Simulation summary

Compound	Symmetry	Method	Remark	Result
inverse Heusler Mn2CoAl	F-43m	GGA-PBEsol	doubtful	unit cell volume 180.3 Å³; number of atoms in the cell 16
monoclinic WTiSiGe3	C2	r²SCAN	-	unit-cell volume (Z = 2) 180.7 Å³
monoclinic Hf2TiSnTe6S2	P2/m	r2SCAN+D3(BJ)	-	unit-cell volume 348.2 Å³; number of atoms in the cell 12
tetragonal ZnTa4In5	P4/mmm	r²SCAN	-	unit cell volume (10 atoms) 194.7 Å³
Ti3Ta3Al2C4	P-3m1	PET-MAD-S 1.6 (machine-learned potential)	-	unit cell volume 155.3 Å³; number of formula units Z 1
cubic YScAg2	Fm-3m	HSE06	-	volume of the conventional unit cell 356.5 Å³; number of atoms in the cell 16
Y8C2BiAs3	Amm2	PET-OMat-S (machine-learned potential)	-	conventional cell volume 678.6 Å³; number of formula units Z 2
tetragonal Re6InGeC2	P4/mmm	PET-OMat-S (machine-learned potential)	-	unit cell volume (10 atoms) 140.4 Å³; volume per atom 14.04 Å³
orthorhombic V5Co	Cmmm	MEAM (force field)	-	volume of the conventional unit cell (12 atoms) 156.6 Å³
TiAu4	I4/m	EAM (force field)	-	volume of the conventional unit cell (10 atoms) 174.2 Å³; volume per atom 17.42 Å³
rhombohedral Ti2CF2	R-3m	r2SCAN+rVV10	-	unit cell volume (hexagonal axes, 15 atoms) 168.0 Å³
tetragonal Cu4Sn	P4/nbm	PET-OMAD-S (machine-learned potential)	-	unit-cell volume 144.5 Å³; number of atoms in the cell 10; volume per atom 14.45 Å³
Pr5Si4	P41212	r²SCAN	-	unit cell volume 975.2 Å³; number of atoms in the cell 36; volume per atom 27.09 Å³
tetragonal MgSc2Zn	P4mm	r2SCAN+SOC	-	volume of the unit cell 84.23 Å³; number of formula units Z 1; volume per atom 21.06 Å³
hexagonal TaFe6Ge6	P6/mmm	r²SCAN	-	unit cell volume 176.5 Å³; number of atoms in the cell 13
monoclinic Rb4AuI2Cl	P2/m	r2SCAN+D4	-	cell volume 351.4 Å³; number of formula units Z 1